Calculated properties

DFT (r2SCAN) run on Ga2GeSe (I-42d, #122) finished: clamped-ion permittivity ε∞ computed with the r2SCAN functional = 12.14